* Ge5Si3 (space group P3m1): MACE-MPA-0 (machine-learned potential) cell volume (8 atoms) 177.6 Å³